Task: estimate the r²SCAN result for Mn₄Ta₅Ti (space group No. 123).
Answer: conventional cell volume (Z = 1) 147.6 Å³

Task: estimate the GGA-PBE result for wurtzite Si₀.₅Ge₀.₅.
Answer: cell volume V 88.41 Å³ and number of atoms in the cell 4

Task: estimate the r²SCAN result for Ag₄Se₂S (space group No. 12).
Answer: unit cell volume (Z = 2) 292.5 Å³ and volume per atom 20.89 Å³

Task: estimate the SCAN+rVV10 result for ZnBa₂O₂Cl₂ (space group No. 12).
Answer: unit-cell volume (Z = 2) 318.5 Å³ and volume per atom 22.75 Å³

Task: estimate the SevenNet-l3i5 (machine-learned potential) result for ordered Cd₀.₅Zn₀.₅S (space group No. 156).
Answer: unit cell volume (4 atoms) 92.58 Å³ and volume per atom 23.15 Å³

Q: What does r²SCAN give for Au₃LaSi₂ (space group No. 12)?
A: The volume of the conventional unit cell (24 atoms) is 473.8 Å³.

Q: What does r2SCAN+rVV10 give for Zn3PI3 (space group Pm)?
A: The unit-cell volume is 204.6 Å³ and the number of formula units Z is 1.

Task: estimate the r²SCAN result for Co3VSe4 (space group R3m).
Answer: unit cell volume (hexagonal axes) 500.6 Å³ and number of atoms in the cell 24

Task: estimate the r2SCAN+rVV10 result for ordered BeSe₀.₅S₀.₅ (space group No. 122).
Answer: unit cell volume (16 atoms) 250.2 Å³

Task: estimate the optB88-vdW result for SnGeBi2Te5 (space group R3m).
Answer: conventional cell volume (hexagonal axes, 27 atoms) 951.0 Å³

Task: estimate the r2SCAN+D3(BJ) result for In2S2Te (space group I41md).
Answer: unit cell volume 622.0 Å³ and number of atoms in the cell 20

Q: What does GGA-PBE give for chalcopyrite-type LiPN₂?
A: The volume of the conventional unit cell (Z = 4) is 151.6 Å³ and the volume per atom is 9.472 Å³.

Task: estimate the r²SCAN result for ordered In₀.₇₅Al₀.₂₅Bi (space group No. 160).
Answer: unit cell volume (hexagonal axes) 886.7 Å³ and number of atoms in the cell 24

Task: estimate the r2SCAN+rVV10 result for PaOF3 (space group C2).
Answer: cell volume V 131.7 Å³ and number of formula units Z 2

Q: What does GGA-PBE give for GaSc4N5 (space group R3m)?
A: The conventional cell volume (hexagonal axes) is 421.3 Å³, the number of formula units Z is 3 and the volume per atom is 14.04 Å³.

Task: estimate the r²SCAN result for LiTeF₅ (space group No. 9).
Answer: volume of the conventional unit cell 417.5 Å³, number of formula units Z 4 and volume per atom 14.91 Å³

Q: What does r²SCAN give for Sn₃K₈SiO₁₂ (space group No. 6)?
A: The unit cell volume is 399.3 Å³ and the number of formula units Z is 1.

Q: What does r2SCAN+rVV10 give for GeSiSe₄ (space group No. 4)?
A: The unit-cell volume is 326.0 Å³ and the number of formula units Z is 2.

Q: What does GGA-PBEsol give for Au₉TiHf₂ (space group No. 164)?
A: The conventional cell volume is 212.4 Å³, the number of atoms in the cell is 12 and the volume per atom is 17.70 Å³.

Q: What does rVV10 give for TiMoTe4 (space group P-6m2)?
A: The unit cell volume is 165.4 Å³ and the number of atoms in the cell is 6.

Task: estimate the r2SCAN+rVV10 result for CoSiTe₄ (space group No. 4).
Answer: unit cell volume 308.9 Å³ and number of atoms in the cell 12

Q: What does MS-PBEl give for Sn₅C (space group No. 156)?
A: The cell volume V (Z = 1) is 173.4 Å³.

Task: estimate the r2SCAN+D3(BJ)-ATM result for B₂AsN (space group No. 115).
Answer: unit cell volume (Z = 1) 37.89 Å³

Task: estimate the HSE result for CaTiIrAl (space group F-43m).
Answer: volume of the conventional unit cell 266.4 Å³ and number of atoms in the cell 16

Task: estimate the r2SCANh result for VSr₂N₃ (space group No. 15).
Answer: unit cell volume 766.1 Å³ and number of atoms in the cell 48

Task: estimate the rVV10 result for Pt3SSe5 (space group R3).
Answer: cell volume (hexagonal axes) 577.3 Å³ and number of atoms in the cell 27

Q: What does DFT-LDA give for osmium diantimonide (OsSb₂) (space group No. 58)?
A: The cell volume V (6 atoms) is 125.4 Å³.

Q: What does PET-OMat-S (machine-learned potential) give for Rb2PdH2 (space group I4/mmm)?
A: The unit-cell volume is 245.0 Å³ and the number of atoms in the cell is 10.

Q: What does r²SCAN give for BiNbO4 (space group Cc)?
A: The volume of the conventional unit cell is 437.3 Å³ and the number of formula units Z is 4.

Q: What does r²SCAN give for GaIn₅As₂Sb₄ (space group No. 5)?
A: The cell volume is 762.5 Å³ and the number of formula units Z is 2.

Q: What does r²SCAN give for Pt₆Sr₂BSb (space group No. 166)?
A: The unit-cell volume (hexagonal axes) is 580.5 Å³ and the number of formula units Z is 3.

Q: What does r²SCAN give for Ti4GeSi3 (space group P21/m)?
A: The unit-cell volume (16 atoms) is 240.5 Å³.